{"formula": "Cu2MgO3", "sg": "Pmmn, No. 59", "xc": "r²SCAN", "splitting between the top valence band and the next same-spin band [eV]": 0.00}
{"formula": "InMgS4Y", "sg": "Imma, No. 74", "case": "antisite yttrium on the indium sublattice (Y(In)), in the growth that favours it most", "xc": "r2SCAN with HSE06 band edges", "defect formation energy of the +2 charge state for EF at the valence band edge [eV]": 0.69, "defect formation energy of the 0 charge state for EF at the valence band edge [eV]": 0.61}
{"formula": "La3Rh2Cu2Si4", "sg": "Immm", "xc": "r²SCAN", "nearest-neighbour bond length d(Cu–Si) [Å]": 2.38, "nearest-neighbour bond length d(Rh–Si) [Å]": 2.43, "nearest-neighbour bond length d(La–Si) [Å]": 3.17, "nearest-neighbour bond length d(La–Cu) [Å]": 3.18}
{"formula": "GeSb4Se3Y8", "sg": "R-3m, No. 166", "xc": "r2SCAN+rVV10", "number of 4d electrons per yttrium atom in filled states": 2.0, "Y 4d-band center vs. EF (occupied states) [eV]": -3.23, "number of 4s electrons per germanium atom in filled states": 1.4, "Ge 4s-band center vs. EF (occupied states) [eV]": -8.38, "number of 4p electrons per germanium atom in filled states": 3.3, "Ge 4p-band center vs. EF (occupied states) [eV]": -1.96}
{"formula": "Sc5Sb4Se", "sg": "Immm", "xc": "r²SCAN", "remark": "metallic, and in good metals electrons carry most of the heat", "B/G": 1.63, "longitudinal speed of sound [km/s]": 4.96, "vt [km/s]": 2.88, "vm [km/s]": 3.20, "TD [K]": 328, "theoretical minimum κL [W/(m·K)]": 0.71}
{"formula": "Ge3MgSr", "sg": "Cmcm, No. 63", "xc": "r²SCAN", "average volume of strontium atoms by Bader partitioning [Å3]": 19.7, "average volume of magnesium atoms by Bader partitioning [Å3]": 7.2, "average volume of germanium atoms by Bader partitioning [Å3]": 30.1}
{"formula": "ordered Ga0.75Al0.25N", "sg": "P-43m, No. 215", "case": "at 600 K", "xc": "r²SCAN", "upper cut-off frequency enclosing 50% of the integrated spectral thermal conductivity κ(ω) for 100 nm grains [cm^-1]": 141, "upper cut-off frequency enclosing 90% of the integrated spectral thermal conductivity κ(ω) for 100 nm grains [cm^-1]": 231}
{"formula": "CoNbO4", "sg": "C2/m, No. 12", "case": "at 600 K", "xc": "r2SCAN+U", "phonon thermal conductivity [W/(m·K)]": 12, "lattice thermal conductivity without isotope scattering [W/(m·K)]": 12, "lattice thermal conductivity at a crystallite size of 100 nm [W/(m·K)]": 8.0, "thermal diffusivity due to phonons [mm²/s]": 3.8, "volumetric heat capacity at constant volume [MJ/(m³ K)]": 3.18, "mode-heat-capacity-weighted average anharmonic linewidth as a percentage of frequency": 1.8}